Formula, Symmetry, Method, Remark, Result
LiCoN, Pnma, DFT-r2SCAN, -, net magnetic moment 0.00 μB/formula unit
titanium(II) chloride (TiCl2), Fm-3m, r2SCAN+rVV10, another spin order may be lower, net moment 2.00 μB/formula unit
LiFePb2O6, R3, PBEsol+SOC, another spin order may be lower, magnetic moment per formula unit 1.26 μB
Fe2PdO4, I41/amd, r2SCAN+U, -, magnetic moment 8.00 μB/formula unit
Cr3Fe3Si2B, P-62m, DFT-r2SCAN, -, total magnetic moment 0.00 μB per formula unit
MgZnSe2, Pmn21, r2SCAN+rVV10, -, magnetic moment 0.00 μB/formula unit
Cr3BO6, Pnma, DFT-r2SCAN, the magnetic order is undecided, total magnetic moment per formula unit 0.00 μB
Mg2CoMnO4, P2, r2SCAN+U, -, total spin moment per formula unit 3.00 μB
KW4N5, P4/mmm, r2SCAN+rVV10, -, total spin moment 0.00 μB/formula unit
NbIrCoAl, F-43m, DFT (LDA), doubtful: the smearing may have much effect on the result, net moment per formula unit 1.59 μB
Fe2CoNi2, I4/mmm, DFT-PBEsol, another spin order may be lower, total spin moment per formula unit 7.48 μB
K2PdSb2, Cmcm, r2SCAN+rVV10, -, total magnetic moment per formula unit 0.00 μB